{"compound": "Co4CuNi4Ru", "space_group": "P2/m, #10", "method": "LDA", "remark": "another spin order may be lower", "total spin moment [μB/formula unit]": 8.86}
{"compound": "I2Pb6Te5", "space_group": "P1, #1", "method": "PBEsol", "total spin moment [μB/formula unit]": 0.00}
{"compound": "Ni4Mn3Fe", "space_group": "I4/mmm", "method": "HSE06", "total spin moment [μB/formula unit]": 18.13}
{"compound": "As2Cu2Zn", "space_group": "C2, #5", "method": "r²SCAN+rVV10", "total spin moment [μB/formula unit]": 0.00}
{"compound": "CaF6Hf", "space_group": "Fm-3m, #225", "method": "PBE0", "total spin moment [μB/formula unit]": 0.00}
{"compound": "B27 iron monoboride", "method": "HSEsol", "total spin moment [μB/formula unit]": 2.8}
{"compound": "Ba3MnBi2O9", "space_group": "P-3m1", "method": "HSEsol", "remark": "other calculations of this phase find no net moment", "total spin moment [μB/formula unit]": 3.29}
{"compound": "CaMgTe2", "space_group": "I-42d, #122", "method": "HSE06+D3", "total spin moment [μB/formula unit]": 0.00}
{"compound": "Ca3PbSe4", "space_group": "Pm-3m, #221", "method": "r²SCAN+rVV10", "total spin moment [μB/formula unit]": 0.00}
{"compound": "CoPt2Sc3", "space_group": "P4/mmm, #123", "method": "LDA", "total spin moment [μB/formula unit]": 0.16}
{"compound": "Na2Se8Ti5", "space_group": "Cm, #8", "method": "r2SCAN", "remark": "the magnetic order is undecided", "total spin moment [μB/formula unit]": 2.03}
{"compound": "LiLuS2", "space_group": "R-3m, #166", "method": "HSE06", "total spin moment [μB/formula unit]": 0.00}